Simulation summary

| Formula | Space group | System | Method | Remark | Hole mass (harmonic mean over directions) [m_e] |
|---|---|---|---|---|---|
| monoclinic Zn6SeTe5 | C2 | - | PBE | - | 0.198 |
| tetragonal InAl2PAs2 | I-4m2 | (001) biaxial strain, ε = -0.75% | r2SCAN | - | 0.249 |
| trigonal CaMg2Sb2 | P-3m1 | under 2 GPa | PBEsol | - | 0.208 |
| tetragonal SnSiO4 | I-4 | (110) biaxial strain, ε = +0.5% | PBE+D3(BJ) | doubtful | 4.579 |